According to r2SCAN, Zn2Sr3Ge4 (space group C2/m) has a reflectance at a wavelength of 450 nm of 44 %, a reflectance at a wavelength of 550 nm of 44 %, a reflectance at a wavelength of 633 nm of 41 % and a reflectance at a wavelength of 650 nm of 40 %.

At the r2SCAN level, Pd3Sr2As3 (space group Immm) shows a reflectance at a wavelength of 450 nm of 39 %, a reflectance at a wavelength of 550 nm of 40 %, a reflectance at a wavelength of 633 nm of 44 % and a reflectance at a wavelength of 650 nm of 44 %.

According to r2SCAN, Ag2Au3Sb (space group Cmmm) has a reflectance at a wavelength of 450 nm of 63 %, a reflectance at a wavelength of 550 nm of 68 %, a reflectance at a wavelength of 633 nm of 71 % and a reflectance at a wavelength of 650 nm of 71 %.

At the r2SCAN+rVV10 level, La4SrAs5 (space group Immm) shows a reflectance at a wavelength of 450 nm of 26 %, a reflectance at a wavelength of 550 nm of 28 %, a reflectance at a wavelength of 633 nm of 27 % and a reflectance at a wavelength of 650 nm of 28 %.

At the r2SCAN+rVV10 level, gold diantimonide (AuSb2) (space group Cmcm) shows a reflectance at a wavelength of 450 nm of 83 %, a reflectance at a wavelength of 550 nm of 86 %, a reflectance at a wavelength of 633 nm of 86 % and a reflectance at a wavelength of 650 nm of 86 %.

According to r2SCAN, SrCa2Ga6 (space group P6/mmm) has a reflectance at a wavelength of 450 nm of 32 %, a reflectance at a wavelength of 550 nm of 51 %, a reflectance at a wavelength of 633 nm of 54 % and a reflectance at a wavelength of 650 nm of 53 %.

At the r2SCAN level, Sr3Pt2Si2 (space group Immm) shows a reflectance at a wavelength of 450 nm of 54 %, a reflectance at a wavelength of 550 nm of 55 %, a reflectance at a wavelength of 633 nm of 58 % and a reflectance at a wavelength of 650 nm of 59 %.

According to r2SCAN, Pd5BiAs (space group P4/mmm) has a reflectance at a wavelength of 450 nm of 51 %, a reflectance at a wavelength of 550 nm of 58 %, a reflectance at a wavelength of 633 nm of 59 % and a reflectance at a wavelength of 650 nm of 59 %.